Calculated properties

According to DFT-r2SCAN, Ni2Pt3Cu3 [Immm, No. 71] has a NN Ni–Pt separation of 2.53 Å, a NN Ni–Cu separation of 2.55 Å and a NN Pt–Cu separation of 2.62 Å.
At the DFT-r2SCAN level, Y5ScAl6 [Immm] shows a NN Sc–Al separation of 2.97 Å and a NN Y–Al separation of 3.04 Å.
At the DFT-r2SCAN level, CaV2O6 [P-31m] shows a NN V–O separation of 1.86 Å and a NN Ca–O separation of 2.37 Å.
At the r2SCAN+rVV10 level, Y3Sb [P42/n, No. 86] shows a NN Y–Sb separation of 3.12 Å.